Computed values

* GaAlO3 (R3c): PBE volume of the conventional unit cell (hexagonal axes, Z = 6) 285.5 Å³, volume per atom 9.516 Å³
* CrB-type yttrium monosilicide: vdW-DF3-opt2 unit cell volume 171.3 Å³, number of atoms in the cell 8, volume per atom 21.41 Å³